Calculated properties

triclinic C20H22B2N2O14 (#2)
functional: r2SCAN+rVV10
24 component of the elastic stiffness tensor in Voigt notation: 2.1 GPa
25 component of the elastic stiffness tensor in Voigt notation: 1.4 GPa
26 component of the elastic stiffness tensor in Voigt notation: -6.8 GPa
34 component of the elastic stiffness tensor in Voigt notation: 5.1 GPa
35 component of the elastic stiffness tensor in Voigt notation: 34.4 GPa
36 component of the elastic stiffness tensor in Voigt notation: -0.5 GPa

monoclinic FeSeBr7 (#7)
functional: r2SCAN+U+rVV10
44 component of the elastic stiffness tensor in Voigt notation: 6.5 GPa
55 component of the elastic stiffness tensor in Voigt notation: 3.5 GPa
66 component of the elastic stiffness tensor in Voigt notation: 3.7 GPa
15 component of the elastic stiffness tensor in Voigt notation: -0.6 GPa
25 component of the elastic stiffness tensor in Voigt notation: 0.6 GPa
35 component of the elastic stiffness tensor in Voigt notation: -0.6 GPa

orthorhombic Sc6RuIr5 (#65)
functional: r2SCAN
44 component of the elastic stiffness tensor in Voigt notation: 86.5 GPa
55 component of the elastic stiffness tensor in Voigt notation: 86.6 GPa
66 component of the elastic stiffness tensor in Voigt notation: 88.3 GPa

L12 LuPt3 (Pm-3m)
functional: r2SCAN
11 component of the elastic stiffness tensor in Voigt notation: 290 GPa
12 component of the elastic stiffness tensor in Voigt notation: 158 GPa
44 component of the elastic stiffness tensor in Voigt notation: 104 GPa

orthorhombic MgIr2Si (#63)
functional: r2SCAN
44 component of the elastic stiffness tensor in Voigt notation: 103 GPa
55 component of the elastic stiffness tensor in Voigt notation: 102 GPa
66 component of the elastic stiffness tensor in Voigt notation: 101 GPa

RbBa2P5O15 (Pc)
functional: r2SCAN
44 component of the elastic stiffness tensor in Voigt notation: 22.9 GPa
55 component of the elastic stiffness tensor in Voigt notation: 24.3 GPa
66 component of the elastic stiffness tensor in Voigt notation: 23.1 GPa
15 component of the elastic stiffness tensor in Voigt notation: 2.5 GPa
25 component of the elastic stiffness tensor in Voigt notation: 1.0 GPa
35 component of the elastic stiffness tensor in Voigt notation: 6.4 GPa

monoclinic IrAu2Sn4 (#12)
functional: r2SCAN
46 component of the elastic stiffness tensor in Voigt notation: 24.7 GPa

LaBi2TaO7 (Imma)
functional: r2SCAN
11 component of the elastic stiffness tensor in Voigt notation: 180 GPa
12 component of the elastic stiffness tensor in Voigt notation: 97.9 GPa
13 component of the elastic stiffness tensor in Voigt notation: 84.3 GPa
22 component of the elastic stiffness tensor in Voigt notation: 348 GPa
23 component of the elastic stiffness tensor in Voigt notation: 128 GPa
33 component of the elastic stiffness tensor in Voigt notation: 229 GPa